Calculated properties

## NaCaWReO8 (I-4)
an optimally tuned hybrid (PBE-based) results
tuned share of exact exchange at short range: 24.8 %
spread of the Wannier function that it's tuned on: 2.32 Å²